Task: estimate the PBEsol result for orthorhombic VPd (space group #51).
Answer: volume of the conventional unit cell 54.56 Å³, number of atoms in the cell 4 and volume per atom 13.64 Å³

Q: What does r2SCAN+U give for hexagonal TlFeO(CO3) (space group #173)?
A: The cell volume V (42 atoms) is 595.1 Å³.

Task: estimate the HSE06 result for BaCaMg6La4 (space group I4/mmm).
Answer: conventional cell volume 798.0 Å³, number of atoms in the cell 24 and volume per atom 33.25 Å³

Q: What does r²SCAN give for Sc4Pt7Ga6 (space group Im-3m)?
A: The cell volume (Z = 2) is 558.3 Å³.